1. Ir2 Si1 (space group Fm-3m): PET-OMat-S (machine-learned potential) cell volume 180.8 Å³, number of atoms in the cell 12